With GGA-PBEsol, we obtain for cubic ZrIr3B (space group Pm-3m) a volume of the conventional unit cell (Z = 1) of 70.77 Å³.

With r2SCAN+rVV10, we obtain for Ge31TcTe32 (space group R3m) a volume of the conventional unit cell (hexagonal axes, 192 atoms) of 5176 Å³.

Calculations on ScAlO3 perovskite (space group Pnma) with r2SCAN, at 300 K with vibrations yield a volume of the conventional unit cell (20 atoms) of 187.8 Å³.

Calculations on V5FeRu4 (space group P4/mmm) with r²SCAN yield a volume of the conventional unit cell (10 atoms) of 132.1 Å³.

With GGA-PBEsol, we obtain for orthorhombic Zn3Te2O (space group Cmc2_1) a volume of the conventional unit cell (Z = 4) of 504.1 Å³.

With r²SCAN, we obtain for tetragonal PdPt3Ag2Ga2 (space group I4mm) a volume of the conventional unit cell (Z = 2) of 245.5 Å³.

With GGA-PBEsol, we obtain for hexagonal BaAlGe (space group P-6m2) a volume of the conventional unit cell (Z = 1) of 82.45 Å³.

With MACE-MPA-0 (machine-learned potential), we obtain for tetragonal Ba2ZrSnO6 (space group P4/mmm) a volume of the conventional unit cell of 150.5 Å³ and a number of formula units Z of 1.